DFT results

* CdZnSeS (R3m): AMSET without the carriers' screening of phonons (r²SCAN's bands fitted to HSE06's, with spin-orbit coupling) POP share of the total hole scattering rate at 600 K (pure crystal) 95 %, p-type power factor anisotropy at 600 K (AMSET, best-axis peak over worst-axis value at the same doping) 11.9, peak thermoelectric power factor (PF) for holes along the most favorable axis calculated with AMSET at 600 K 7.4 μW/(cm K²), σ (p = 10¹⁹ cm⁻³, 600 K, AMSET) 17 S/cm, hole drift mobility μ computed using AMSET at a carrier density of 10¹⁹ cm⁻³ and 600 K 11 cm²/(V s)